DFT results

r²SCAN gives Ca3H12Rh2 [P-3m1] a distance to the next valence band of 0.00 eV.
r2SCAN+rVV10 predicts that BaHfSe3 [P-1] has a distance to the next valence band of 0.01 eV.
r²SCAN predicts that Rb2Zn3(P2O7)2 [P21] has a distance to the next valence band of 0.00 eV.
r2SCAN+rVV10 predicts that C14H12Cl2Cu2N6 [C2/c] has a distance to the next valence band of 0.00 eV.
r²SCAN predicts that FO17Pr5Se3Si2 [P-1] has a distance to the next valence band of 0.01 eV.